Simulation summary

Compound; Space group; Theory; Result
Zn2BaP2; P-3m1; r²SCAN; "unit cell volume 110.5 Å³; number of atoms in the cell 5"
MnLi2Na4Cl8; I4/mmm; MACE-MPA-0 (machine-learned potential); "unit cell volume 677.5 Å³; number of formula units Z 2; volume per atom 22.58 Å³"
VSbO5; P21; r²SCAN+U+rVV10; "unit cell volume 823.2 Å³; number of formula units Z 8"
NbCrCo; Imma; r²SCAN; "unit cell volume (12 atoms) 160.9 Å³; volume per atom 13.41 Å³"
cubic Laves phase Ni2La; -; r²SCAN+rVV10; "unit cell volume (24 atoms) 384.7 Å³; volume per atom 16.03 Å³"
C10H8Cl2N2S2Si; P-1; r²SCAN+rVV10; "unit cell volume 616.5 Å³; number of formula units Z 2"
Lu3SnC; Pm-3m; PET-OMat-S (machine-learned potential); "unit cell volume 107.4 Å³; number of formula units Z 1"
WLi2NaO4; I-42m; GGA-PBEsol; "unit cell volume 190.1 Å³; number of atoms in the cell 16"
ordered GaP0.5Sb0.5; P3m1; MACE-MPA-0 (machine-learned potential); unit cell volume (4 atoms) 102.0 Å³
PbInAlMgO6; R3; r²SCAN; unit cell volume (hexagonal axes, Z = 3) 340.6 Å³
Mo3VN4; P-6m2; r²SCAN; unit cell volume (8 atoms) 77.49 Å³
Ba2AuN; R-3m; HSE; "unit cell volume (hexagonal axes) 343.2 Å³; number of atoms in the cell 12"
c-Zr3N4; I-43d; PET-OMat-S (machine-learned potential); "unit cell volume 312.4 Å³; number of formula units Z 4"
NbSi5C4Ge2; P3m1; GGA-PBEsol; unit cell volume (Z = 1) 161.3 Å³
Pb5STe4; R3m; GGA-PBEsol; "unit cell volume (hexagonal axes) 1235 Å³; number of atoms in the cell 30"
Cu5Ag3; Cm; HSE; unit cell volume (Z = 2) 229.6 Å³
TiHf2Ba3O9; P4/mmm; r²SCAN; "unit cell volume 208.6 Å³; number of atoms in the cell 15"
TiMn2Si; Fm-3m; r²SCAN; "unit cell volume 190.1 Å³; number of atoms in the cell 16"
Sr2La2Cu3FeO10; Pbam; r²SCAN+U; unit cell volume (36 atoms) 451.8 Å³
TiGe; F-43m; GGA-PBEsol; unit cell volume (8 atoms) 191.4 Å³
NiMn5; P-62m; HSE; "unit cell volume 60.65 Å³; number of formula units Z 1; volume per atom 10.11 Å³"
MoCl3; Pm-3m; GGA-PBEsol; unit cell volume (4 atoms) 105.0 Å³
MgCu2SiSe2S2; C2; r²SCANh; "unit cell volume (Z = 2) 324.0 Å³; volume per atom 20.25 Å³"
V2TiC3; C2/m; r²SCAN; unit cell volume (Z = 4) 222.5 Å³